Rb2F13 (space group P-1) was studied in r²SCAN shifted to the HSE06 gap, where its refractive index at 589 nm at 10° to the c axis equals 1.39, its RI at 589 nm (vibration direction 35° from a) equals 1.56 and its refractive index at 589 nm in a direction 20° from the b axis equals 1.89.
Within r²SCAN+D3(BJ), indium selenoiodide (InSeI) (space group C2/m) is found to have a lowest optical phonon frequency at Γ (imaginary shown as negative) of 28.23 cm-1.
Within r2SCAN, Ti8C7 (space group Fm-3m) is found to have a shear modulus of elasticity of 177 GPa and a modulus of elasticity of 426 GPa.
Within the RPA on the bulk modulus (on r²SCAN's orbitals), cubic tin monophosphide is found to have a bulk modulus K calculated within the RPA of 86 GPa.